Calculations on Ge2In2TiV3 (P3m1) with DFT-r2SCAN yield a unit cell volume of 141.9 Å³ and a number of atoms in the cell of 8.
With DFT-HSE06, we obtain for D024 HfPd3 a unit cell volume of 252.5 Å³, a number of atoms in the cell of 16 and a volume per atom of 15.78 Å³.
Calculations on Ag2Al3Y (P6/mmm) with DFT-HSE06 yield a unit cell volume of 112.8 Å³, a number of formula units Z of 1 and a volume per atom of 18.80 Å³.
Calculations on As3BiO6 (P4332) with DFT-PBEsol yield a unit cell volume (Z = 8) of 1322 Å³.
Calculations on Cd3O7Zn4 (R3m) with DFT-r2SCAN yield a unit cell volume (hexagonal axes) of 569.6 Å³ and a number of atoms in the cell of 42.
With r2SCAN+U, we obtain for MnNiO5P (C2/c) a unit cell volume of 349.4 Å³ and a number of formula units Z of 4.
With DFT-r2SCAN, we obtain for Cu2CdGeTeS3 (Cm) a unit cell volume (16 atoms) of 348.0 Å³ and a volume per atom of 21.75 Å³.
Calculations on AgGaP2S6 (C2) with MACE-MPA-0+D3(BJ) (machine-learned potential) yield a unit cell volume (Z = 2) of 399.5 Å³.
Calculations on Eu4BrCl6F (Pmn21) with r2SCAN+rVV10 yield a unit cell volume of 564.5 Å³ and a number of formula units Z of 2.
Calculations on Al4Sc5Y (P4/mmm) with PET-OMat-S (machine-learned potential) yield a unit cell volume (Z = 1) of 212.2 Å³.
With DFT (LDA), we obtain for 2H graphite (C) a unit cell volume of 34.44 Å³ and a number of atoms in the cell of 4.
Calculations on IrRuS6Sr (P312) with DFT-HSE06 yield a unit cell volume of 171.3 Å³ and a number of atoms in the cell of 9.
With r2SCAN+D4, we obtain for AgKO2 (Cmcm) a unit cell volume (16 atoms) of 290.9 Å³.
Calculations on MnPb2Si2Ti (C2/m) with DFT-PBEsol yield a unit cell volume (Z = 2) of 229.7 Å³.
With DFT-r2SCAN, we obtain for Al2Ir4MoW (P4/mmm) a unit cell volume of 113.3 Å³, a number of formula units Z of 1 and a volume per atom of 14.16 Å³.
With DFT-PBEsol, we obtain for FePdPb4 (I422) a unit cell volume (12 atoms) of 267.4 Å³.
Calculations on GaHf2P (Cmcm) with PET-OMat-S (machine-learned potential) yield a unit cell volume of 294.2 Å³, a number of atoms in the cell of 16 and a volume per atom of 18.39 Å³.
With PBE0, we obtain for CdP4STl4 (R3m) a unit cell volume (hexagonal axes, 30 atoms) of 807.2 Å³ and a volume per atom of 26.91 Å³.
Calculations on Mg3Se2Te4Zn3 (P3m1) with DFT-HSE06 yield a unit cell volume (Z = 1) of 346.3 Å³ and a volume per atom of 28.86 Å³.
Calculations on PtCu (P3m1) with MEAM (force field) yield a unit cell volume of 82.61 Å³ and a number of formula units Z of 3.
Calculations on D024 Pd3Zr with PET-OMAD-S (machine-learned potential) yield a unit cell volume (Z = 4) of 250.0 Å³ and a volume per atom of 15.62 Å³.
With DFT-PBEsol, we obtain for O5PV (C2/m) a unit cell volume of 331.0 Å³ and a number of formula units Z of 4.
With PET-OMAD-S (machine-learned potential), we obtain for TiZr (P-3m1) a unit cell volume of 78.23 Å³ and a number of formula units Z of 2.
Calculations on Si (Cmcm) with DFT (LDA) yield a unit cell volume of 61.54 Å³, a number of atoms in the cell of 4 and a volume per atom of 15.39 Å³.